Simulation summary

1. ordered Hg$_{0.25}$Cd$_{0.75}$Te (P$\bar{4}$m2): r²SCAN and r²SCAN+rVV10 (remark: signs depend on the cell's orientation) Pockels coefficient (r51) 9.23 pm/V, Pockels coefficient (r13) 8.18 pm/V
2. TeF$_4$ (P2$_1$2$_1$2$_1$): r²SCAN and r²SCAN+rVV10 (remark: signs depend on the cell's orientation) Pockels coefficient (r63) 0.97 pm/V, Pockels coefficient (r52) 0.83 pm/V, Pockels coefficient (r41) 0.64 pm/V
3. BaHfSi3O9 (P-6c2): DFT-r2SCAN (remark: signs depend on the cell's orientation) Pockels coefficient (r22) -1.36 pm/V
4. Ga$_2$Te$_5$ (Cc): r²SCAN and r²SCAN+rVV10 (remark: signs depend on the cell's orientation) Pockels coefficient (r23) -0.13 pm/V, Pockels coefficient (r21) 0.05 pm/V, Pockels coefficient (r53) 0.04 pm/V, Pockels coefficient (r62) 0.02 pm/V
5. Ag$_2$ZnSiTe$_4$ (I$\bar{4}$): r²SCAN and r²SCAN+rVV10 (remark: signs depend on the cell's orientation) Pockels coefficient (r41) -5.58 pm/V, Pockels coefficient (r63) -5.31 pm/V, Pockels coefficient (r51) 0.64 pm/V, Pockels coefficient (r13) 0.24 pm/V
6. Ag$_2$CuAsO$_4$ (P1): DFT-r2SCAN (remark: signs depend on the cell's orientation) Pockels coefficient (r32) 1.71 pm/V, Pockels coefficient (r43) -1.69 pm/V, Pockels coefficient (r51) 1.43 pm/V, Pockels coefficient (r41) -1.40 pm/V, Pockels coefficient (r12) 0.42 pm/V, Pockels coefficient (r13) 0.18 pm/V
7. LaP$_2$ (Cc): DFT-r2SCAN (remark: signs depend on the cell's orientation) Pockels coefficient (r53) 0.49 pm/V, Pockels coefficient (r31) 0.33 pm/V, Pockels coefficient (r51) 0.18 pm/V, Pockels coefficient (r13) 0.01 pm/V
8. Sr$_3$B$_6$O$_{11}$F$_2$ (P2$_1$): DFT-r2SCAN (remark: signs depend on the cell's orientation) Pockels coefficient (r32) 0.22 pm/V, Pockels coefficient (r43) 0.20 pm/V
9. Rb$_2$LiAsO$_4$ (Cmc2$_1$): DFT-r2SCAN (remark: signs depend on the cell's orientation) Pockels coefficient (r51) -1.79 pm/V, Pockels coefficient (r13) -1.73 pm/V, Pockels coefficient (r33) 1.58 pm/V, Pockels coefficient (r42) 0.56 pm/V, Pockels coefficient (r23) 0.35 pm/V
10. ordered Mg$_{0.25}$Zn$_{0.75}$O (Cm): DFT-r2SCAN (remark: signs depend on the cell's orientation) Pockels coefficient (r51) -2.19 pm/V, Pockels coefficient (r13) -2.09 pm/V, Pockels coefficient (r11) -1.44 pm/V, Pockels coefficient (r21) 1.39 pm/V, Pockels coefficient (r33) 1.36 pm/V, Pockels coefficient (r62) 1.23 pm/V
11. Ca$_2$VO$_3$(AsO$_4$) (Cm): DFT-r2SCAN (remark: signs depend on the cell's orientation) Pockels coefficient (r53) -0.24 pm/V, Pockels coefficient (r33) -0.20 pm/V, Pockels coefficient (r31) -0.17 pm/V, Pockels coefficient (r21) 0.11 pm/V
12. PdF4 (Fdd2): DFT-r2SCAN (remark: signs depend on the cell's orientation) Pockels coefficient (r51) 5.63 pm/V, Pockels coefficient (r13) 4.42 pm/V, Pockels coefficient (r42) 3.89 pm/V, Pockels coefficient (r23) 3.20 pm/V, Pockels coefficient (r33) -1.34 pm/V